DFT (r2SCAN) run on HfNiRuZn [Pmmm] finished: free-carrier plasma frequency = 3.00 eV, √⟨v_F²⟩ = 5.25 ×10⁵ m/s, figure of merit ρ_0λ = 30.4 ×10⁻¹⁶ Ω m², minimum plasma frequency = 2.71 eV, maximum plasma energy ħω_p = 3.38 eV, figure of merit ρλ along the optimal transport axis = 22.7 ×10⁻¹⁶ Ω m²